We ran r²SCAN with spin–orbit coupling on Fe2TiGa (Fm-3m) and found that its orbital moments (spins along a, Fe) is 0.081 μB, its orbital moments (spins along a, Ti) is -0.018 μB and its orbital moments (spins along a, Ga) is 0.002 μB.
When intermetallic MnPd2Cu5 (No. 55) is calculated with r²SCAN with spin–orbit coupling, the orbital moments (spins along c, Pd) is 0.007 μB and the orbital moments (spins along a, Pd) is 0.005 μB.
We ran r²SCAN with spin–orbit coupling on intermetallic Hf3Zr3FeGa2 (No. 189) and found that its orbital moments (spins along [210], Zr) is -0.001 μB and its orbital moments (spins along [210], Fe) is 0.021 μB.
When the barium manganese ruthenium oxide Ba4MnRuO8 (No. 65) is calculated with r²SCAN with spin–orbit coupling, the orbital moments (spins along a, Mn) is -0.014 μB and the orbital moments (spins along c, Mn) is -0.014 μB.